DFT results

Y<sub>5</sub>Al<sub>2</sub>Se<sub>2</sub> (Cmce, #64) by r2SCAN → nearest neighbours (Al–Al) 2.68 Å, nearest neighbours (Y–Se) 3.00 Å
TiRh<sub>4</sub>Zn<sub>2</sub>Al (P4/mmm, #123), (101) surface plane, outermost layer 2 Rh, subsurface TiAl by r2SCAN → work function 4.5 eV
MnNi<sub>6</sub>Ga (P4/mmm, #123) by SevenNet-0 (machine-learned potential) → volume 11 Å³ per atom
BaFe2Se3 (Pm), at 300 K by r2SCAN+rVV10 → cubic forces at classical thermal displacements percent of harmonic 22, four phonon percent of heat carrying phonons scattering 24, tunnelling percent of conductivity 33
Mg3IrIn (P21/m) by r2SCAN → interband ε2 (3 eV) 14, interband ε2 (5 eV) 5.8
CsPrS<sub>2</sub> (R-3m, #166), Ho on the Pr site by r2SCAN+rVV10 with HSE06 band edges (remark: 4f levels left out) → transition level above valence band (+2/+1) 0.05 eV, transition level below conduction band (+2/+1) 2.96 eV, transition level above valence band (+1/0) 0.23 eV, transition level below conduction band (+1/0) 2.78 eV
WRh<sub>3</sub>/Ga<sub>2</sub>AsSb(110) metal-semiconductor junction by r2SCAN with HSE06 band edges (remark: this method failed its lab check) → electron barrier 0.36 eV, hole barrier 0.05 eV
CdSbP (C2, #5) by r2SCAN+rVV10 → shear modulus 21.5 GPa, Young's modulus 55.1 GPa, Poisson ratio 0.28, density 5.59 g/cm³, hydrostatic bulk modulus 40.6 GPa, universal anisotropy index 3.0
YCu<sub>4</sub>Ga (F-43m, #216) by r2SCAN → shear modulus 49.3 GPa, Young's modulus 130 GPa, Poisson ratio 0.32, density 7.83 g/cm³, hydrostatic bulk modulus 120 GPa, universal anisotropy index 0.29
tetragonal PdS(101)/rhombohedral RbIO<sub>3</sub>(11-20) junction by r2SCAN+rVV10 with HSE06 band edges → valence offset (film less substrate) 1.54 eV, conduction offset (film less substrate) -1.16 eV
C<sub>30</sub>H<sub>28</sub>F<sub>4</sub>N<sub>12</sub>O<sub>6</sub> (P-1, #2) by r2SCAN+rVV10 → energy above hull 298 meV/atom, cohesive energy 4.94 eV/atom, density 1.52 g/cm³
CuTaO3 (C2/m), (11-1) surface, ending in Cu over O by r2SCAN → outer atoms move out from slab middle (Cu) -0.70 Å